* trigonal YbZn2As2 in P-3m1: r²SCAN interband ε2 (3 eV) 13, interband ε2 (5 eV) 13